{"compound": "PtCs2Cl3F3", "space_group": "No. 160", "method": "r2SCAN+rVV10", "total magnetic moment [μB/formula unit]": 0.00}
{"compound": "NbInCsCl6", "space_group": "No. 15", "method": "r2SCAN+rVV10", "magnetic moment [μB per formula unit]": 1.00}
{"compound": "V2Nb", "space_group": "No. 227", "method": "r²SCAN", "total magnetic moment per formula unit [μB]": 0.00}
{"compound": "Co2TaAl", "space_group": "Fm-3m", "method": "r²SCAN", "total spin moment per formula unit [μB]": 2.0}
{"compound": "MnThI6", "space_group": "P-31c", "method": "r2SCAN+U", "remark": "the magnetic order is undecided", "net magnetic moment per f.u. [μ_B]": 0.00}
{"compound": "Co4Fe3Ni", "space_group": "P-4m2", "method": "r²SCAN", "remark": "another spin order may be lower", "magnetic moment per formula unit [μB]": 16.23}
{"compound": "CuS2C2O6F6", "space_group": "No. 2", "method": "PBE0", "remark": "other calculations of this phase find no net moment", "magnetic moment [μB/formula unit]": 1.00}
{"compound": "InCo2TiN", "space_group": "No. 123", "method": "GGA-PBEsol", "remark": "another spin order may be lower", "total magnetic moment per formula unit [μB]": 2.12}
{"compound": "Ge9Sb2", "space_group": "No. 51", "method": "r²SCAN", "total magnetic moment [μB/formula unit]": 0.00}
{"compound": "Fe4CuCoO8", "space_group": "No. 216", "method": "GGA-PBEsol", "remark": "another spin order may be lower", "net moment per formula unit [μB]": 8.00}
{"compound": "Sn2Co2Ca2C", "space_group": "No. 12", "method": "r²SCAN", "total spin moment [μB per formula unit]": 0.00}
{"compound": "VYGe", "space_group": "No. 139", "method": "r²SCAN", "magnetic moment per formula unit [μB]": 0.00}
{"compound": "LuFeO3", "space_group": "R3c", "method": "r2SCAN+U", "net magnetic moment [μB/formula unit]": 0.00}
{"compound": "BaZn4Al4", "space_group": "F-43m", "method": "r²SCAN", "net magnetic moment per f.u. [μ_B]": 0.00}
{"compound": "Mo3Si4", "space_group": "No. 139", "method": "GGA-PBEsol", "total magnetic moment [μB/formula unit]": 0.00}
{"compound": "Ni5PtFe2", "space_group": "No. 65", "method": "r²SCAN", "remark": "another spin order may be lower", "total magnetic moment per formula unit [μB]": 10.41}
{"compound": "Ni2Mo3O8", "space_group": "P63mc", "method": "AM05", "magnetic moment [μB/formula unit]": 0.00}
{"compound": "ZnFe4Ta", "space_group": "No. 216", "method": "AM05", "net moment per formula unit [μB]": 5.98}
{"compound": "tristrontium aluminate", "space_group": "No. 166", "method": "r²SCAN", "magnetic moment [μB/formula unit]": 0.00}
{"compound": "VZr2S4Se2", "space_group": "No. 8", "method": "MVS", "remark": "another spin order may be lower", "net magnetic moment [μB per formula unit]": 1.00}
{"compound": "Pb4Bi2Te", "space_group": "R-3m", "method": "r²SCAN", "magnetic moment [μB per formula unit]": 0.00}
{"compound": "InGe3Te", "space_group": "No. 156", "method": "r2SCAN+rVV10", "magnetic moment [μB/formula unit]": 0.00}
{"compound": "LaRb3F6", "space_group": "No. 163", "method": "r²SCAN", "magnetic moment [μB/formula unit]": 0.00}
{"compound": "Ca8Sr3Ba5Si8", "space_group": "No. 6", "method": "r2SCAN+rVV10", "magnetic moment [μB per formula unit]": 0.00}
{"compound": "CdHg2K2S4", "space_group": "No. 60", "method": "r2SCAN+rVV10", "total spin moment per formula unit [μB]": 0.00}
{"compound": "Fe7Ca2O11", "space_group": "No. 12", "method": "r2SCAN+U+rVV10", "total spin moment per formula unit [μB]": 0.00}
{"compound": "CuFe5O8", "space_group": "P2/c", "method": "HSE", "magnetic moment [μB per formula unit]": 0.00}
{"compound": "ZnCo2Zr3", "space_group": "No. 123", "method": "r²SCAN", "net magnetic moment per f.u. [μ_B]": 0.00}
{"compound": "rubidium perrhenate", "space_group": "No. 121", "method": "r²SCAN", "magnetic moment per formula unit [μB]": 0.00}
{"compound": "Bi3RhMg4Na4", "space_group": "No. 12", "method": "r²SCAN", "net magnetic moment [μB/formula unit]": 0.00}
{"compound": "Mn2SiO4", "space_group": "Pnma", "method": "r2SCAN+U", "net moment per formula unit [μB]": 0.00}
{"compound": "As2S3", "space_group": "Pna21", "method": "r2SCAN+rVV10", "net magnetic moment per f.u. [μ_B]": 0.00}